{"formula": "thortveitite-type indium digermanate", "xc": "r2SCAN", "position of the strongest infrared absorption band [cm⁻¹]": 720, "integrated molar absorption coefficient of the strongest IR band [km/mol]": 1633, "combined IR intensity of all vibrational modes [km/mol]": 7440, "highest longitudinal-optic (LO) polar mode frequency [cm⁻¹]": 1062}